As measured, TiB2 (P6/mmm) has a shear modulus of 263 GPa, a Young's modulus of 570 GPa (ceramic, hot-pressed), a C11 of 660 GPa (single crystal, dynamic resonance), a C12 of 48 GPa (single crystal, dynamic resonance) and a C13 of 93 GPa (single crystal, dynamic resonance).
Task: estimate the PBEsol result for AlB2-type TiB$_2$ [P6/mmm, no. 191].
Answer: average DOS within approximately ±0.2 eV of the Fermi level 0.126 states/eV per atom, G$_{VRH}$ 271.2 GPa, Young's modulus E in the Hill approximation 607.1 GPa, elastic modulus C$_{11}$ 678.4 GPa, elastic modulus C$_{12}$ 69.95 GPa and elastic modulus C$_{13}$ 109.9 GPa

Task: estimate the r2SCAN result for PtTaS$_2$ [P6$_3$/mmc, no. 194].
Answer: bulk modulus 145 GPa

Task: estimate the r2SCAN result for LiBaN [P4$_2$/mmc, no. 131].
Answer: V/N 21 Å³/atom

Q: What does r2SCAN give for a $\mathrm{Te_{As}}$ center in pyrite-type SiAs$_2$ (1 in 16) (remark: doubtful: it includes the strain energy of another functional's geometry)?
A: The energy of substitution is 0.8 eV.

Q: What does linear response in PBEsol give for LaBi3 [Pm-3m]?
A: The electron-phonon coupling constant λ is 0.82.

Experimentally, CdSe (P63mc) has a linear thermal expansion coefficient of 2.9 10⁻⁶/K (hexagonal, along c).
Q: What does PBEsol give for cadmoselite (CdSe) (remark: doubtful)?
A: The α$_c$ at 300 K is 2.474 10⁻⁶/K.

Q: What does r2SCAN give for the (130) MgGa surface [I4$_1$/a, no. 88]?
A: The work function is 3.9 eV.

When GaP (F-43m) is measured, the electron mass is 0.25 m_e (n-type, cyclotron mass, B along [100], pulsed-field cyclotron resonance).
Q: What does PBE give for GaP (-1.5% biaxial strain in the (001) plane)?
A: The effective mass of electrons is 0.32 m₀.

Task: estimate the vdW-DF-cx result for NiCu$_3$ [Pm$\bar{3}$m, no. 221] (on the lattice of PtCu3).
Answer: net spin moment 0.0 μB per atom

Task: estimate the r²SCAN+rVV10 result for YSiTe$_3$ [R$\bar{3}$, no. 148].
Answer: formation energy per atom -0.9 eV per atom

Task: estimate the r2SCAN result for LiMn$_3$O$_4$ [P$\bar{4}$m2, no. 115].
Answer: formation energy per atom -2.0 eV per atom

Task: estimate the revPBE result for TaNbMo [I4mm, no. 107] (on the lattice of TaWMo).
Answer: average DOS within approximately ±0.2 eV of the Fermi level 0.820 states/eV per atom and average electron speed at the Fermi level 5.730 10⁵ m/s